## TiN(001) on Si-ended Ti3SiC2(0001) (312 MAX structure)
r2SCAN+rVV10 results
W_sep: 1.89 J/m^2
work of adhesion W_ad (at most 2γ_metal): 1.89 J/m^2
contact angle θ: 86.4 degrees
interface distance d_int: 2.59 Å

## Rb2MoIBr5 (#107)
r2SCAN+U+rVV10 shifted to the HSE06 gap results
n(0): 2.07
high-frequency relative permittivity: 4.30
n(589 nm): 2.50
long-wavelength birefringence: 0.112
optical birefringence at 589 nm: 0.602
photon energy at which the direct absorption coefficient reaches 1 μm⁻¹: 1.81 eV

## Fe6O7F5 (#5)
r2SCAN with spin–orbit coupling results
magnetization due to electron spin: 0.06 T

## orthorhombic LaInO3(110)/trigonal BaMg2As2(0001)
r2SCAN+rVV10 with HSE06 band edges results
valence band lineup (LaInO3 measured from BaMg2As2): -2.31 eV
conduction band lineup (LaInO3 measured from BaMg2As2): 0.462 eV

## Cu3Co2GaO6 (#167), temperature: 300
Boltzmann equation in PET-MAD, on a structure that the potential relaxed and DFT didn't results
MLIP-BTE ⟨κ_lat⟩ at 300 K: 36.65 W/m-K
lattice thermal conductivity along the most conductive direction at 300 K from the Boltzmann transport equation with a machine-learned potential: 41.75 W/m-K
LTC in the most thermally resistive direction at 300 K from the phonon Boltzmann equation with MLIP force constants: 34.10 W/m-K
MLIP-based Boltzmann-transport lattice thermal conductivity anisotropy (highest/lowest direction) at 300 K: 1.22
mean phonon thermal conductivity κ_ph at 300 K for isotopically pure material (Boltzmann transport, machine-learned force field): 37.55 W/m-K
average phonon broadening relative to mode frequency at 300 K from the BTE with a machine-learning force field: 1.36 %

## NaZn(SO4)F (C2/c), electrons
r2SCAN with spin–orbit coupling results
thermoelectric power at 900 K and a carrier density of 1e+18 cm⁻³: -550 μV/K
thermoelectric power at 900 K and a carrier density of 1e+19 cm⁻³: -353 μV/K
thermoelectric power at 900 K and a carrier density of 1e+20 cm⁻³: -169 μV/K

## Pt15TcPS15 (P1)
DFT-r2SCAN results
shear modulus G: 53 GPa
Young modulus: 144 GPa

## Y4GaTe2Se (#10)
r2SCAN+rVV10 results
dip position in the reflection spectrum: 400 nm
reflectivity at the bottom of the spectral dip: 27 %

## Ge/AlAs0.5625P0.4375 on Ge(110)
HSE06 with spin–orbit coupling results
remark: this method failed a lab check: barrier for electrons
conduction band lineup (AlAs0.5625P0.4375 measured from Ge): -0.124 eV

## CsScS2 (#160)
vdW-DF3-opt1 results
volume per atom: 25.0 Å³ per atom

## CuAl2Br8 (C2/m)
r2SCAN+rVV10 shifted to the HSE06 gap results
computed onset–gap separation (E_onset − E_gap): 0.05 eV
photon energy at which the direct absorption coefficient reaches 10 μm⁻¹: 2.70 eV
direct absorption coefficient at 589 nm: 0.00 per μm
photovoltaic efficiency limit of a 0.5 μm film from direct optical transitions: 18.1 %

## HfPdSi (#62)
DFT-r2SCAN results
second-order elastic constant C11: 285 GPa
second-order elastic constant C12: 133 GPa
second-order elastic constant C13: 108 GPa
second-order elastic constant C22: 274 GPa
second-order elastic constant C23: 130 GPa
second-order elastic constant C33: 332 GPa

## PO2 (#11)
DFT-HSE06 results
computed band gap: 6.17 eV

## Mn4SSeTe2 (#160)
HISS results
largest local magnetic moment (spin contribution): 4.653 μB

## CaPt6Al12 (R-3m)
DFT-r2SCAN results
ħω_p: 1.77 eV
√⟨v_F²⟩: 3.87 ×10⁵ m/s
ρλ: 66.3 ×10⁻¹⁶ Ω m²
smallest principal plasma frequency: 1.67 eV
plasma frequency along the direction where it is highest: 1.95 eV
resistivity × MFP along the best axis: 55.1 ×10⁻¹⁶ Ω m²

## LiMoS2 (#2)
DFT-HSE06 results
computed band gap: 1.63 eV

## ScInSe2 (#166)
r2SCAN with spin–orbit coupling results
remark: The undoped crystal's own electrons and holes change the coefficient by 10 μV/K or more up to 10¹⁹ per cm³ at 600 K and up to 10¹⁹ at 900 K, and the second set's often at heavier doping and lower temperature too. Those values hang on the gap, and on giving electrons and holes the same relaxation time. r2SCAN usually makes a gap too narrow. HSE06 gives these bands a gap of 0.44 eV
intrinsic a-axis thermopower at 600 K: -28 μV/K
intrinsic a-axis thermopower at 900 K: -35 μV/K
Seebeck coefficient along c at zero doping and T = 300 K: 421 μV/K
Seebeck coefficient along c at zero doping and T = 600 K: 242 μV/K
Seebeck coefficient along c at zero doping and T = 900 K: 186 μV/K

## AgMgRuF6 (#163)
DFT-r2SCAN results
root-mean-square displacement of silver along the c axis at 298 K: 0.109 Å
root-mean-square displacement of silver perpendicular to the c axis at 298 K: 0.131 Å
root-mean-square displacement of magnesium along the c axis at 298 K: 0.137 Å
root-mean-square displacement of magnesium perpendicular to the c axis at 298 K: 0.102 Å
root-mean-square displacement of ruthenium along the c axis at 298 K: 0.121 Å
root-mean-square displacement of ruthenium perpendicular to the c axis at 298 K: 0.095 Å

## ScCo3C (#221)
r2SCAN with spin–orbit coupling results
m_orb(Sc) for M ∥ a: -0.007 μB
m_orb(Co) for M ∥ a: 0.025 μB

## Th2BeSiC (#11)
DFT-r2SCAN results
ρλ product along the least favorable axis: 35.3 ×10⁻¹⁶ Ω m²

## Nb2Mo3S7Se3 (Cm)
PET-MAD-S 1.6 (machine-learned potential) results
remark: doubtful: it includes the strain energy of another functional's geometry
ΔH_f: -1.02 eV/atom

## tetragonal CaO2(001)/orthorhombic GeS(100) stack
r2SCAN+rVV10 results
W_sep: 0.83 J/m^2
shortest interatomic distance across the interface: 1.69 Å
interfacial dipole: 0.17 eV

## SrSnF6 (#148)
DFT-PBEsol results
volume per atom: 20.3 Å³ per atom

## BaPtSnGe2 (#107)
DFT-r2SCAN results
ρ_ab (phonon-limited, 300 K): 15.41 uOhm cm
ρ_ph(300 K) along c: 27.05 uOhm cm
dimensionless electron–phonon coupling λ_el-ph: 0.396
electronic MFP λ_e (T = 300 K): 9.904 nm